Simulation summary

vdW-DF-C09 run on LaPt3Al2 in P6/mmm finished: unit cell volume = 108.3 Å³, number of atoms in the cell = 6, volume per atom = 18.05 Å³
r²SCAN run on AgAu6In2 in P4_2/mnm finished: volume of the unit cell = 328.1 Å³, number of atoms in the cell = 18, volume per atom = 18.23 Å³
MACE-MPA-0 (machine-learned potential) run on Nb3Rh in Pm-3n finished: cell volume V (8 atoms) = 138.6 Å³
MACE-MPA-0 (machine-learned potential) run on Ti4Co5Ir3 in Pm (remark: doubtful: it relaxed to a cell whose proportions differ from the given one's by over 8%) finished: unit cell volume = 158.7 Å³, number of formula units Z = 1
r²SCAN run on Dy2MgS4 in Cmc21 finished: unit-cell volume (Z = 4) = 604.0 Å³, volume per atom = 21.57 Å³
LAK run on YRu2Si2 in I4/mmm finished: unit cell volume (10 atoms) = 168.7 Å³, volume per atom = 16.87 Å³
PET-OMat-S (machine-learned potential) run on magnesium silicide in Fm-3m finished: unit cell volume = 258.1 Å³, number of atoms in the cell = 12, volume per atom = 21.50 Å³
r²SCAN+rVV10+SOC run on LaIr2B2N in I4/mmm finished: unit cell volume (Z = 2) = 152.3 Å³
r²SCAN run on AgBiSnS3 in Pmn21 finished: unit cell volume (Z = 4) = 661.0 Å³
PET-OMat-S (machine-learned potential) run on TaAs in I41md finished: unit cell volume (Z = 4) = 141.1 Å³, volume per atom = 17.63 Å³
GGA-PBE run on Hg2BiBr in P3m1 finished: conventional cell volume = 138.3 Å³, number of formula units Z = 1, volume per atom = 34.58 Å³
r²SCAN+rVV10 run on barium triselenide in P4mm finished: volume of the conventional unit cell (Z = 1) = 115.5 Å³